Nb2Ta2B3C in Cmcm was studied in PBE, where its unit cell volume (Z = 4) equals 366.7 Å³ and its volume per atom equals 11.46 Å³.
Within PBEsol, GaAlO3 in R3c is found to have a unit cell volume (hexagonal axes) of 273.9 Å³ and a number of formula units Z of 6.
MoWS2Te2 in P3m1 was studied in PBE+D3(BJ), where its unit cell volume equals 245.3 Å³ and its number of atoms in the cell equals 12.
Within r2SCAN, LiKF2 in C2/m is found to have a unit cell volume of 340.7 Å³, a number of formula units Z of 6 and a volume per atom of 14.19 Å³.
Ti3Sb in Cmme was studied in r2SCAN, where its unit cell volume (16 atoms) equals 287.2 Å³.
Within r2SCAN, NaAsF6 in R3 is found to have a unit cell volume (hexagonal axes) of 365.8 Å³ and a number of formula units Z of 3.
Within r2SCAN+D3, EuCl2·2H2O in C2/c is found to have a unit cell volume of 467.3 Å³ and a number of formula units Z of 4.
Within rVV10, H2AlCl5 in P1 is found to have a unit cell volume (8 atoms) of 179.7 Å³.
anticotunnite Li2O was studied in r2SCAN, where its unit cell volume equals 90.89 Å³ and its number of atoms in the cell equals 12.
SrLaVMoO6 in P21 was studied in r2SCAN, where its unit cell volume equals 246.2 Å³ and its number of atoms in the cell equals 20.
Zr3Sn in Cmcm was studied in HSE06, where its unit cell volume (16 atoms) equals 354.4 Å³ and its volume per atom equals 22.15 Å³.
Within r2SCAN, TaNb2TiC4 in P2/m is found to have a unit cell volume (8 atoms) of 87.76 Å³.